DFT results

MnAl3 (I4/mmm), (112) surface by RPBE → adsorption energy of C by RPBE 3.05 eV